First-principles data

Cd<sub>2</sub>Sn<sub>2</sub>As<sub>2</sub>BiSb in No. 5, uniaxial strain ε = +2.4% along [100] / HSE / E<sub>strain</sub>: 2.863 meV/atom / σ<sub>uniaxial</sub> (tensile > 0): 1.185 GPa
Bi<sub>2</sub>InLiCs<sub>2</sub> in No. 72 / r²SCAN+rVV10 / C11: 37.5 GPa / C12: 11.7 GPa / C13: 1.7 GPa / C22: 27.5 GPa / C23: 11.0 GPa / C33: 39.9 GPa
AlGa<sub>2</sub>Fe<sub>6</sub> in No. 164 / r²SCAN / crystallographic density D<sub>x</sub>: 7.47 g/cc / ΔE vs. competing phases: 85 meV/atom / cohesive energy (E<sub>coh</sub>): 4.21 eV atom⁻¹ / density of states at the Fermi level: 0.91 per eV per atom
C<sub>8</sub>H<sub>12</sub>FeK<sub>2</sub>N<sub>12</sub> in No. 148 / r²SCAN+rVV10 / m<sub>h</sub> (∥ ab): 37 m0 / hole effective mass along the c axis: 21 m0
ZrCuKS<sub>3</sub> in No. 63, V<sub>S</sub>, 8f site at (0, 0.38, 0.55), most favorable growth conditions for the defect / r²SCAN with HSE06 band edges / formation energy in the +2 charge state with the Fermi level at the valence band maximum: -0.37 eV / formation energy in the 0 charge state with the Fermi level at the valence band maximum: 1.98 eV
La5SbSe4 in Immm, 121Sb Mössbauer spectrum / r²SCAN+rVV10 / antimony isomer shift referenced to InSb: 1.13 mm/s / signed quadrupole coupling constant (QCC) of Sb: 0.72 mm/s / principal EFG component V<sub>zz</sub> at the Sb site: -1.63 ×10²¹ V/m² / electric field gradient asymmetry η at the antimony nucleus: 0.72
Y(0001) on Ti-ended Ti2AlC(0001) (211 MAX structure) / r²SCAN+rVV10 / interface separation energy: 3.11 J m-2 / interfacial work of adhesion (bounded above by 2γ of the metal): 2.42 J m-2 / Young's contact angle: 0 deg / separation between the metal and substrate slabs: 2.85 Å
Bi<sub>2</sub>Sc<sub>2</sub>Ca<sub>2</sub>P in No. 139 / r²SCAN+rVV10 / absolute value of the nuclear quadrupole coupling constant of scandium: 50.7 MHz / highest zero-field quadrupole resonance frequency of the Sc nuclei: 10.8 MHz / principal EFG component V<sub>zz</sub> at the Bi site: -13.1 ×10²¹ V/m² / electric field gradient asymmetry η at the bismuth nucleus: 0.00 / absolute value of the nuclear quadrupole coupling constant of bismuth: 133 MHz / highest zero-field quadrupole resonance frequency of the Bi nuclei: 22.2 MHz
CsFePO<sub>4</sub>·6H<sub>2</sub>O in No. 1 / r²SCAN+U / ΔE<sub>hull</sub>: 0.0 meV/atom / crystallographic density D<sub>x</sub>: 2.57 g/cc
AlMn<sub>3</sub>Ti<sub>4</sub> in No. 123 / r²SCAN / crystallographic density D<sub>x</sub>: 5.59 g/cc
WV<sub>6</sub>Nb in No. 38 / r²SCAN / ω<sub>p</sub>: 4.55 eV / square root of the mean-square Fermi velocity: 2.97 ×10⁵ m/s / ρ<sub>0λ</sub> product: 7.72 ×10⁻¹⁶ Ω m² / lowest Drude plasma frequency: 3.22 eV / ω<sub>p</sub>,max: 6.01 eV / product of resistivity and electron mean free path along the most favourable axis: 4.62 ×10⁻¹⁶ Ω m²
DyBiTe3 in R3m / r²SCAN+rVV10 / shear modulus of elasticity: 20 GPa / Young's modulus E: 49 GPa